With GGA-PBEsol, we obtain for WNbO4 (I41md, #109) an atomic volume of 11 Å^3/atom.

With r2SCAN+U, we obtain for CeInSn2Br8 (P2/m, #10) a Ce-projected spin moment magnitude from a calculation with spin-orbit coupling of 1.00 Bohr magnetons and a total spin magnetic moment with spin-orbit coupling of 0.99 μB per formula unit.

With r2SCAN meta-GGA, we obtain for Sn2Cu5S7 (C2, #5) (+2.4% biaxial strain in the (100) plane, other dimensions held) a ⟨d_NN⟩ of 2.341 angstrom, a minimum first-shell distance around Cu of 2.316 angstrom and a maximum first-shell Cu–neighbour separation r_max of 2.370 angstrom.

Calculations on magnesium pyrovanadate (C2/m, #12) (-1.5% biaxial strain in the (100) plane) with r2SCAN+D3(BJ) yield a wavenumber of the lowest-lying optical phonon at the Brillouin zone centre (negative if imaginary) of 53.70 cm⁻¹, an average electronic part of the relative permittivity of 4.055 and a n_avg (long-wavelength limit, mean over directions) of 2.014.

With r2SCAN meta-GGA, we obtain for Zr2TiNi4Sb4 (I-42m, #121) a slope of E_g versus pressure of -1.1 meV/GPa, a calculated hydrostatic deformation potential of the gap (dE_g/dlnV) of 0.13 eV, a calculated dE_g^dir/d ln V of -1.03 eV and a bulk modulus of 119 GPa.

With LAK, we obtain for AgCu2GaO4 (I-42m) a largest atomic spin magnetic moment of 0.684 Bohr magnetons.

Calculations on zinc substituting for lithium in anticotunnite dilithium oxide (site 4c at 0.14 0.25 0.58) with DD-RSH-CAM yield a (+1/-1) level relative to the valence band maximum of 6.67 eV, a (+1/-1) level's depth below the conduction band minimum of 3.05 eV, a (-1/-2) level relative to the valence band maximum of 6.98 eV, a (-1/-2) level's depth below the conduction band minimum of 2.74 eV, a (-2/-3) level relative to the valence band maximum of 7.48 eV and a (-2/-3) level's depth below the conduction band minimum of 2.24 eV.

With r2SCAN+rVV10, we obtain for R32 Ni3S2(01-12) on Pa-3 SrN2O6(110), fit 2 a smallest cross-interface atomic separation of 1.88 angstrom and a dipole potential step across the interface of 0.549 eV.

Calculations on CsLaO2 (R-3m) with r2SCAN + spin-orbit coupling yield a r²SCAN energy gap with spin-orbit interaction of 2.97 eV.

Calculations on Ba2SnF6 (Immm, #71) with SevenNet-0 (machine-learned potential) yield a wavenumber of the lowest-lying optical phonon at the Brillouin zone centre (negative if imaginary) of -134.5 cm⁻¹.

With r2SCAN meta-GGA, we obtain for SrPd7Bi2P2 (C2/m, #12) a Bi quadrupolar coupling constant C_Q (absolute value) of 131 MHz, a highest ν_NQR(Bi) of 21.8 MHz, an electric field gradient V_zz at P of -2.69 ×10²¹ V/m² and a P quadrupolar asymmetry parameter η_Q of 0.36.

Calculations on Pb3Bi2S6 (C2/m, #12) with r2SCAN+rVV10 yield a slope of E_g versus pressure of -70.6 meV/GPa, a calculated hydrostatic deformation potential of the gap (dE_g/dlnV) of 3.57 eV, a calculated dE_g^dir/d ln V of 3.57 eV and a bulk modulus of 50.6 GPa.

Calculations on ZrTa2Ir2Ga2 (R-3m, #166) with r2SCAN meta-GGA yield a R(450 nm) of 51 %, a R(550 nm) of 46 %, a R(633 nm) of 45 % and a R(650 nm) of 44 %.

With HSE06 hybrid DFT, we obtain for Li4Ca3Sn2N6 (C2/m, #12) a calculated energy band gap of 2.5 eV.

With r2SCAN+U, we obtain for Tl2PbNpF8 (I-4m2) an atomic volume of 18 Å^3/atom.

Calculations on ferrous molybdate (P21/c, #14) with HSE06 hybrid DFT yield a calculated energy band gap of 2.7 eV.

With r2SCAN shifted to the HSE06 gap, we obtain for KIn5S8 (C2/m, #12) a calculated optical absorption onset relative to E_g of 0.36 eV, an absorption threshold for vertical transitions at α = 10 μm⁻¹ of 3.12 eV, a linear absorption coefficient (direct transitions, 589 nm) of 0.00 per μm and a maximum theoretical PV efficiency for a 0.5-micrometer-thick absorber (direct absorption only) of 7.7 %.

Calculations on Ca4Te2SeS (P2/m, #10) (at 300 K) with r2SCAN+rVV10 yield a wavenumber below which vibrational modes carry 50% of the heat current of 44 cm⁻¹ and a wavenumber below which vibrational modes carry 90% of the heat current of 113 cm⁻¹.

With HSE06 hybrid DFT, we obtain for Sr2NiRuO6 (P4/mnc, #128) a calculated energy band gap of 0.6 eV.

Calculations on Al4CN2O (I-42m, #121) (at 3 GPa) with PET-OMAD-S (machine-learned potential) yield a κ_l,avg (300 K) of 98.13 W/(m·K), a κ_L (⊥ c, 300 K) of 99.25 W/(m·K), a lattice thermal conductivity parallel to c (300 K) of 95.89 W/(m·K) and a κ_l,avg (300 K, no isotope scattering) of 98.28 W/(m·K).

With r2SCAN meta-GGA, we obtain for Pb3In2Te3I2 (Cmcm, #63) a modulus of elasticity in shear of 8 GPa and a modulus of elasticity of 21 GPa.

Calculations on La3Si2O8F (C2/c) (at 600 K) with r2SCAN meta-GGA yield a third- to second-order force ratio F_3/F_2 in percent at classical thermal displacements of 20, a four-phonon percentage of the total scattering rate of heat-carrying phonons of 17 and a Wigner coherence term as a percentage of total κ_L of 41.

Calculations on HfP2O6F2 (P-3m1) with r2SCAN+rVV10 yield an ω_max of 1316 cm⁻¹, a highest Γ-point LO phonon wavenumber of 1298 cm⁻¹, an arithmetic mean of the phonon frequencies of 484 cm⁻¹, a Debye temperature θ_D from the average phonon frequency of 929 K, a largest frequency gap in the phonon band structure of 291 cm⁻¹ and a ZPE of 90.1 meV atom⁻¹.

Calculations on amorphous Si19Al18.2O57.8N5 with a learned potential yield a ρ of 2.592 g/cc, a number density of 77.288 atoms/nm³ and a mean cationic coordination number of 4.149.

With r2SCAN+rVV10, we obtain for C6H4N2Se (P21/c, #14) a conduction-band effective mass of 3.60 m0.

With r2SCAN meta-GGA, we obtain for Ba2NiSi3 (P-62m, #189) an absorption cross section per unit volume of a small sphere in water from 400 to 700 nm of 14 μm²/μm³ and an absorption cross section per unit volume of a small sphere in water from 700 to 1350 nm of 8.2 μm²/μm³.

Calculations on BaHgAsH (P4/nmm, #129) with DFT-LDA yield an atomic volume of 21 Å^3/atom.

Calculations on Ti5Rh4Cu (P4/mmm) with r2SCAN meta-GGA yield a plasma energy ħω_p of 4.24 eV, a Fermi velocity v_F (rms) of 3.17 ×10⁵ m/s, a ρ·λ of 9.22 ×10⁻¹⁶ Ω m², a lowest plasma frequency ω_p of 1.97 eV, a largest intraband plasma frequency of 5.00 eV and a ρ_0λ along the best axis of 6.67 ×10⁻¹⁶ Ω m².

Calculations on Nb4CoSi (P4/mcc, #124) with GGA-PBEsol yield a modulus of elasticity in shear of 106 GPa and a modulus of elasticity of 270 GPa.

Calculations on a nanosheet of SnAsTe3 (R3m, #160) (1 layer) with HSE06 hybrid DFT yield an electron work function of 5.0 eV.

Calculations on monoclinic iron(III) arsenate with r2SCAN+U yield an electric field gradient V_zz at Fe of 2.66 ×10²¹ V/m², a Fe quadrupolar asymmetry parameter η_Q of 0.73, an electric field gradient V_zz at As of 4.89 ×10²¹ V/m², an As quadrupolar asymmetry parameter η_Q of 0.54, an As quadrupolar coupling constant C_Q (absolute value) of 36.8 MHz and a highest ν_NQR(As) of 19.2 MHz.

With r2SCAN+U+rVV10, we obtain for CsAgFeCl6 (C2) a conduction-band effective mass of 19.00 m0.